DFT results

orthorhombic Y4GeTe3 in Cmmm, #65 by r2SCAN+rVV10 => L* 62, CIE a* -3, CIE 1976 b* coordinate 5, C* 6
Zr3IrGa5 in P-62m by r²SCAN => ε_2 at 3 eV excluding the intraband (Drude) term 19, ε_2 at 5 eV excluding the intraband (Drude) term 12
K2BiNpO6 in Fm-3m by r²SCAN => volume per atom 16.2 Å^3/atom
hexagonal RhHf6Sb2 in P-62m, #189 by r²SCAN => intrinsic resistivity at 300 K 44.0 μΩ cm